First-principles data

formula & symmetry & method & result \\
\hline
TaNbSi3C5 & P3m1 & PBEsol+DMFT & linear specific heat coefficient γ 10.43 mJ/(mol K²) \\
Ti$_{4}$MgN$_{5}$ & Immm & a learned potential, harmonic, on a structure that the potential relaxed and DFT didn't & first phononic band gap edge ratio from a machine-learned interatomic potential (upper/lower, 1 when there is no gap) 1.09; E$_{ZP}$ (ML potential) 77.0 meV atom⁻¹; vibrational entropy at 298 K from a machine-learning potential 140 J/(mol K) \\
UCl3·6H2O & P2/c & r2SCAN+rVV10 & vibrational entropy at 50 K 46 J/(mol K); vibrational entropy at 100 K 128 J/(mol K); vibrational entropy at 200 K 273 J/(mol K); vibrational entropy at 298 K 387 J/(mol K); vibrational entropy at 600 K 636 J/(mol K); vibrational entropy at 1000 K 847 J/(mol K) \\
Au$_{5}$Pt & C2/m & r2SCAN meta-GGA & energy above the convex hull 11 meV atom⁻¹; atomisation energy per atom 3.79 eV/atom; DOS at E$_{F}$ 0.31 per eV per atom; band-structure Sommerfeld coefficient γ$_{band}$ 4.38 mJ/(mol K²); density 19.09 g cm⁻³; ΔH$_{f}$ (incl. SOC) 0.009 eV/atom \\
Zr$_{3}$Hf$_{3}$GeSb$_{2}$ & P-62m & r2SCAN meta-GGA & energy above the convex hull 0.0 meV atom⁻¹; atomisation energy per atom 5.76 eV/atom; DOS at E$_{F}$ 0.27 per eV per atom; band-structure Sommerfeld coefficient γ$_{band}$ 5.67 mJ/(mol K²); density 9.71 g cm⁻³; ΔH$_{f}$ (incl. SOC) -0.750 eV/atom \\
AlZrCu$_{2}$ & P6$_{3}$/mmc & r2SCAN meta-GGA & energy above the convex hull 4 meV atom⁻¹; atomisation energy per atom 4.66 eV/atom; DOS at E$_{F}$ 0.35 per eV per atom; band-structure Sommerfeld coefficient γ$_{band}$ 3.28 mJ/(mol K²); density 6.67 g cm⁻³ \\
Gd$_{2}$ZnS$_{2}$O$_{14}$Te$_{2}$ & P-1 & r2SCAN meta-GGA & vibrational entropy at 50 K 40 J/(mol K); vibrational entropy at 100 K 132 J/(mol K); vibrational entropy at 200 K 300 J/(mol K); vibrational entropy at 298 K 435 J/(mol K); vibrational entropy at 600 K 733 J/(mol K); vibrational entropy at 1000 K 981 J/(mol K) \\
VRu$_{2}$Ge & Fm-3m & r2SCAN meta-GGA & energy above the convex hull 0.0 meV atom⁻¹; atomisation energy per atom 5.71 eV/atom; DOS at E$_{F}$ 0.65 per eV per atom; band-structure Sommerfeld coefficient γ$_{band}$ 6.16 mJ/(mol K²); density 10.1 g cm⁻³ \\